With hybrid DFT (HSE06), we obtain for melilite-type Ca2MgO7Si2 a calculated lowest direct bandgap of 6.763 eV and a median optical transition energy of 13.26 eV.
With DFT (r2SCAN), we obtain for Co7Ga3 in C2/m a heat of formation of -0.11 eV per atom.
Calculations on Rh2MnAl in Fm-3m with DFT (r2SCAN) yield a total magnetic moment per atom of 0.00 μ_B/atom.
With DFT (r2SCAN), we obtain for monoclinic K2O13Zr6 in No. 12 an effective electron mass at 12° to the a* axis of 1.6 m₀, an effective mass of electrons along the crystallographic b axis of 3.0 m₀ and an electron effective mass at 12° from the c axis of 5.4 m₀.
With r²SCAN+rVV10, we obtain for orthorhombic AlBa2LaTe5 (010) in No. 36 (top layer LaTe, then Te, from the bulk band edges) a surface ionisation energy of 5.06 eV.
Calculations on orthorhombic Ba3Ca2Mg3 in No. 71 with DFT (r2SCAN) (remark: metallic, and in good metals electrons carry most of the heat) yield a bulk-to-shear modulus ratio of 1.56, a P-wave velocity VP of 3.26 km/s, a transverse speed of sound of 1.92 km/s, an average elastic wave velocity vm of 2.13 km/s, a ΘD of 181 K and a glass limit of κ_lat of 0.32 W/m-K.
Calculations on orthorhombic AlB8Li in No. 31 with DFT (r2SCAN) yield a bulk elastic modulus of 160 GPa.
With DFT (r2SCAN), we obtain for orthorhombic Si3V3W2 in No. 72 an occupation n_3d per V atom of 4.0, a centroid of the occupied V 3d PDOS (EF = 0) of -2.03 eV, an occupation n_5d per W atom of 5.2, a centroid of the occupied W 5d PDOS (EF = 0) of -3.18 eV, an occupation n_3p per Si atom of 3.0 and a centroid of the occupied Si 3p PDOS (EF = 0) of -4.35 eV.
With DFT (r2SCAN), we obtain for EuGe2-type CaSi2 (10-11) a surface energy γ of 0.80 J/m^2.
With DFT (r2SCAN), we obtain for rhombohedral Cl6LaRbTl2 in No. 146 a r2SCAN band gap before spin-orbit correction of 4.48 eV.
Calculations on hexagonal Al3AuCa2 in No. 194 with DFT (r2SCAN) yield a density of states at the Fermi level with spin-orbit coupling of 0.29 per eV per atom.
With DFT (PBEsol), we obtain for CuAlSSe in P1 (P1 order with 58% unlike pairs) (remark: doubtful: it relaxed to a cell whose proportions differ from the given one's by over 8%) a heat of formation of -0.71 eV per atom.
With DFT (r2SCAN), we obtain for CaCoSi2 in P21/m a total magnetic moment per atom of 0.00 μ_B/atom.
With DFT (r2SCAN), we obtain for tetragonal NbRh2Ti3 in No. 123 an ε2 at 3 eV excluding the intraband (Drude) term of 21 and an ε2 at 5 eV excluding the intraband (Drude) term of 12.
Calculations on monoclinic LiO8W2Yb in No. 13 with DFT (LDA) yield a total magnetic moment per atom of 0.08 μ_B/atom.
With r²SCAN+rVV10, we obtain for YAgTe2 in P21/c an E_above_hull of 56 meV atom⁻¹, a cohesive energy of 4.16 eV per atom, a crystallographic density Dx of 6.07 g/cm³ and a heat of formation with spin-orbit effects included of -1.019 eV per atom. As measured, YAgTe2 (trigonal, CuScS2 type, P3m1) has a density of 6.6 g/cm³ (X-ray).